Calculated properties

Crystal, Space group, Case, Functional, Remark, Result
CoCuSn2, P-3m1, -, r2SCAN meta-GGA, -, "resistivity times mean free path, ρλ (in the basal plane) 7.469 10⁻¹⁶ Ω m²; resistivity times mean free path, ρλ (along c) 18.39 10⁻¹⁶ Ω m²"
ScKF4, C2/m, p-type carriers, HSE06 + spin-orbit coupling, "The holes are so heavy that they may hop rather than move in bands, which the calculation assumes", Seebeck coefficient at 300 K (doping 1e+18 per cm³) 812 μV/K; Seebeck coefficient at 300 K (doping 1e+19 per cm³) 614 μV/K; Seebeck coefficient at 300 K (doping 1e+20 per cm³) 415 μV/K; Seebeck coefficient at 300 K (doping 1e+21 per cm³) 215 μV/K
SrAg2TeSe, P3m1, -, r2SCAN+rVV10, -, bulk modulus 50 GPa
TiCu3Cs2F12, P21/c, -, r2SCAN+U, -, net magnetic moment 0.00 μB per atom
BeCd3S4, Pmn21, carriers: holes, "HSE06 with spin-orbit coupling where it matters, averaged at 300 K, over all directions", -, mean hole mass in HSE06 0.91 mₑ
Zr2CuGe4, Cmcm, -, r2SCAN meta-GGA, -, "electrons per atom (filled shells, Ge 4p) 2.8; band centre from the Fermi level (filled shells, Ge 4p) -3.32 eV"
Cu2(OH)3Cl, P21/m, -, r2SCAN+rVV10, -, net magnetic moment 0.00 μB per atom
CrSc2Rb3Te6, C2/m, -, r2SCAN+rVV10, -, effective density of valence states at 300 K 1.2e+19 per cm³; distance to the next valence band of its spin 0.00 eV; distance to the valence top of the other spin 0.07 eV
Ca3Se2O6I2, C2/c, -, r2SCAN meta-GGA, -, "electrons per atom (filled shells, Se 4p) 2.1; band centre from the valence band top (filled shells, Se 4p) -5.48 eV; electrons per atom (filled shells, I 5p) 5.7; band centre from the valence band top (filled shells, I 5p) -1.12 eV; electrons per atom (filled shells, O 2p) 5.0; band centre from the valence band top (filled shells, O 2p) -3.32 eV"
Ba2Mn2P2N, C2/m, -, r2SCAN meta-GGA, -, plasma frequency 1.91 eV; rms Fermi velocity 3.38 ×10⁵ m/s; resistivity times mean free path 46.6 ×10⁻¹⁶ Ω m²; lowest plasma frequency 0.44 eV; highest plasma frequency 3.24 eV; resistivity times mean free path along best axis 16.3 ×10⁻¹⁶ Ω m²
CuNi3Se8, C2/m, -, r2SCAN meta-GGA, -, resistivity times mean free path along worst axis 22.4 ×10⁻¹⁶ Ω m²
Li8PbO6, R-3, Cr on Li's site, HSE06 hybrid DFT, -, transition level above valence band (+1/0) 3.08 eV; transition level below conduction band (+1/0) 1.00 eV; transition level above valence band (0/-1) 3.13 eV; transition level below conduction band (0/-1) 0.96 eV; transition level above valence band (-1/-3) 3.91 eV; transition level below conduction band (-1/-3) 0.17 eV